First-principles data

crystal	space group	functional	result
MnNb3C	P4/nmm	r2SCAN	unit cell volume (10 atoms) 147.4 Å³
IrB	Cmcm	optB88-vdW	volume of the conventional unit cell 93.07 Å³; number of atoms in the cell 8; volume per atom 11.63 Å³
CoSrSi6	P4/mmm	r2SCAN	unit cell volume (8 atoms) 130.3 Å³
Ni2NbSi	R-3m	r2SCAN	cell volume (hexagonal axes) 450.0 Å³; number of atoms in the cell 36; volume per atom 12.50 Å³